First-principles data

At the MACE-MPA-0 (machine-learned potential) level, ScAlO3 in P21/m shows a unit cell volume of 121.9 Å³ and a number of formula units Z of 2.
According to MACE-MPA-0 (machine-learned potential), ZrCuAg in #129 (remark: doubtful: it relaxed to a cell whose proportions differ from the given one's by over 8%) has a unit cell volume (Z = 2) of 107.0 Å³ and a volume per atom of 17.84 Å³.
At the PET-OMat-S (machine-learned potential) level, Sr2CaB2Se6 in #12 shows a unit cell volume of 587.4 Å³ and a number of formula units Z of 2.
At the r2SCAN+rVV10 level, Au2MoO4(CO2) in #121 shows a unit cell volume of 647.6 Å³ and a number of formula units Z of 4.
At the r2SCAN meta-GGA level, BaCuGe3 in #107 shows a unit cell volume of 211.9 Å³ and a number of formula units Z of 2.
According to r2SCAN+rVV10, Ba2Mg4Ir3 in I4/mmm has a unit cell volume (18 atoms) of 409.9 Å³.
According to r2SCAN meta-GGA, KLuSe2 in R-3m has a unit cell volume (hexagonal axes, 12 atoms) of 334.3 Å³.
At the SevenNet-0 (machine-learned potential) level, Cs2AuCdO in #11 (remark: doubtful: it relaxed to a cell whose proportions differ from the given one's by over 8%) shows a unit cell volume of 323.9 Å³ and a number of atoms in the cell of 10.
At the r2SCAN+rVV10 level, TlAl3TeO8 in #166 shows a unit cell volume (hexagonal axes, 39 atoms) of 579.9 Å³.
At the r2SCAN meta-GGA level, copper cadmium germanium sulfide (Cu2CdGeS4) in #121 shows a unit cell volume of 316.3 Å³ and a number of formula units Z of 2.
According to GAM, Hg3MgTe4 in #160 has a unit cell volume (hexagonal axes) of 924.4 Å³, a number of formula units Z of 3 and a volume per atom of 38.52 Å³.
According to DFT (PBEsol), MgZn3S3Se in #8 has a unit cell volume (16 atoms) of 332.6 Å³ and a volume per atom of 20.79 Å³.
According to DFT (PBEsol), bismuth scandium oxide (BiScO3) in #161 has a unit cell volume (hexagonal axes, 30 atoms) of 403.6 Å³ and a volume per atom of 13.45 Å³.
According to HSE06 hybrid DFT, MnHfF6 in #2 (remark: doubtful) has a unit cell volume (Z = 1) of 140.1 Å³.
According to r2SCAN meta-GGA, Ti3BeB4C in #187 has a unit cell volume (9 atoms) of 76.95 Å³.
At the DFT (PBEsol) level, Zn4SiGe3As8 in #5 shows a unit cell volume of 713.2 Å³ and a number of formula units Z of 2.
At the r2SCAN+rVV10 level, alpha-tricadmium tellurate shows a unit cell volume of 248.2 Å³, a number of atoms in the cell of 20 and a volume per atom of 12.41 Å³.
At the DFT (PBEsol) level, RhIn3 in #221 shows a unit cell volume (Z = 1) of 77.64 Å³.
At the MACE-MPA-0 (machine-learned potential) level, LiMnF3 in #182 (remark: not the ground state) shows a unit cell volume (10 atoms) of 116.1 Å³.
At the r2SCAN meta-GGA level, Y2TiN2 in #8 shows a unit cell volume (160 atoms) of 2488 Å³.
At the DFT (PBEsol) level, Ni8B3C in #89 shows a unit cell volume (Z = 1) of 101.3 Å³ and a volume per atom of 8.445 Å³.
At the optB88-vdW level, Ti2SiCN2 in P3m1 shows a unit cell volume (Z = 1) of 56.32 Å³.
At the PET-OMat-S (machine-learned potential) level, ThNi4Al8 in #139 shows a unit cell volume (Z = 2) of 386.1 Å³.
According to HSE06 hybrid DFT, BaPtZn in P63/mmc has a unit cell volume of 158.4 Å³ and a number of atoms in the cell of 6.
According to PBE+D3(BJ), In2AlAs3 in #119 has a unit cell volume (12 atoms) of 316.0 Å³ and a volume per atom of 26.33 Å³.
At the r2SCAN+rVV10 level, LiZr3In4 in #139 shows a unit cell volume (Z = 2) of 338.6 Å³ and a volume per atom of 21.16 Å³.
According to SCAN, NbW in #221 has a unit cell volume (Z = 1) of 33.10 Å³ and a volume per atom of 16.55 Å³.
According to r2SCAN meta-GGA, Mg2ZrFe9 in R-3m has a unit cell volume (hexagonal axes) of 507.2 Å³, a number of atoms in the cell of 36 and a volume per atom of 14.09 Å³.
According to PET-OMat-S (machine-learned potential), CoNiPtSi6 in #44 has a unit cell volume of 252.7 Å³, a number of formula units Z of 2 and a volume per atom of 14.04 Å³.
According to PET-OMAD-S (machine-learned potential), AgPd2Sn in #216 has a unit cell volume (16 atoms) of 262.4 Å³.
According to vdW-DF3-opt2, AgAu3O4 in #2 has a unit cell volume of 116.7 Å³ and a number of atoms in the cell of 8.
According to r2SCAN meta-GGA, Ba2HfTiO6 in #38 has a unit cell volume of 278.2 Å³ and a number of formula units Z of 2.